Cs4Ga2H8ClF (I4/mmm, tetragonal) by HSE06 -> unit-cell volume (32 atoms) 773.5 Å³
Ta2NbSn3Se6 (P-62m) by PBEsol -> unit cell volume (12 atoms) 274.6 Å³, volume per atom 22.89 Å³
Pd2Sn2Se5S (Cm, monoclinic) by rVV10 -> unit cell volume 536.3 Å³, number of formula units Z 2
Ti2NbN3 (I4/mmm, tetragonal) by PBEsol -> volume of the unit cell 117.0 Å³, number of formula units Z 2
Ga2BAs2Sb (Imm2, orthorhombic) by PET-MAD-S 1.6 (machine-learned potential) -> volume of the unit cell (12 atoms) 252.2 Å³
CrRu2Rh2 (Cmcm, orthorhombic) by r2SCAN -> unit cell volume (20 atoms) 269.8 Å³
PbCu3InS4 (Ama2, orthorhombic) by PBEsol -> unit cell volume (36 atoms) 708.8 Å³
Fe2CoNi (Pmmm) by PBEsol -> unit cell volume 43.03 Å³, number of formula units Z 1, volume per atom 10.76 Å³
Pr2NiRhO6 (P21/c) by r2SCAN+U -> cell volume V 243.0 Å³, number of formula units Z 2
NaWO3 (Im-3, cubic) by r2SCAN -> cell volume (40 atoms) 459.2 Å³, volume per atom 11.48 Å³
Ba3ZnN2O (P4/mmm, tetragonal) by r2SCAN -> unit-cell volume 154.7 Å³, number of formula units Z 1, volume per atom 22.10 Å³
Ga3AlAs4 (R3m) by GFN1-xTB (tight binding) -> unit cell volume (hexagonal axes) 562.3 Å³, number of formula units Z 3, volume per atom 23.43 Å³
LiZnGe3 (Pmc21, orthorhombic) by r2SCAN -> conventional cell volume (10 atoms) 191.1 Å³
Ca2GeO4 (Pnma) by HSE06 -> unit cell volume (28 atoms) 406.6 Å³, volume per atom 14.52 Å³
α-Al2O3 by PBE0 -> unit cell volume (hexagonal axes) 253.8 Å³, number of atoms in the cell 30
TiPtGa (P63/mmc, hexagonal) by PBEsol -> volume of the unit cell 90.06 Å³, number of atoms in the cell 6
W2S3Se (P3m1, trigonal) by GFN1-xTB (tight binding) -> unit-cell volume 99.58 Å³, number of atoms in the cell 6
BeZn2CdS4 (P-42m, tetragonal) by PET-OMAD-S+D3(BJ) (machine-learned potential) -> unit cell volume 148.2 Å³, number of formula units Z 1
C16H12N8S2 (P-1) by rVV10 -> conventional cell volume 386.9 Å³, number of atoms in the cell 38
Sr4Fe4O11 (Cmmm, orthorhombic) by r2SCAN+U -> unit cell volume 463.2 Å³, number of formula units Z 2
WCr3 (Fm-3m, cubic) by PBEsol -> cell volume 197.9 Å³, number of formula units Z 4
In3Al4P4Bi3 (R3m, rhombohedral) by PBEsol -> cell volume (hexagonal axes) 1103 Å³, number of formula units Z 3, volume per atom 26.26 Å³
CuIn (Pm-3m) by r2SCAN -> unit cell volume (2 atoms) 33.95 Å³, volume per atom 16.97 Å³
CoMg3O4 (Pm) by rigid-ion Morse (force field) -> unit cell volume 96.33 Å³, number of atoms in the cell 8
TiNbCoSi2 (C2/m, monoclinic) by BEEF-vdW -> unit-cell volume (20 atoms) 280.6 Å³
AgAlTe2 (I-42d) by r2SCAN -> volume of the unit cell 490.8 Å³, number of formula units Z 4
Zn2In (Fd-3m, cubic) by r2SCAN -> unit cell volume (24 atoms) 433.4 Å³
HfZr4S10 (C2/m, monoclinic) by rVV10 -> unit cell volume 690.5 Å³, number of atoms in the cell 30
Ag2LuBiTe4 (P2/m, monoclinic) by r2SCAN -> unit-cell volume (8 atoms) 232.4 Å³, volume per atom 29.05 Å³
TlCrGeTe3 (P21/m, monoclinic) by r2SCAN+rVV10 -> volume of the unit cell (12 atoms) 352.4 Å³, volume per atom 29.37 Å³
KHgBr3 (P213, cubic) by r2SCAN -> unit-cell volume 827.0 Å³, number of formula units Z 4
Ba2PtNiO6 (Fm-3m) by MACE-MPA-0 (machine-learned potential) -> volume of the conventional unit cell (Z = 4) 548.7 Å³, volume per atom 13.72 Å³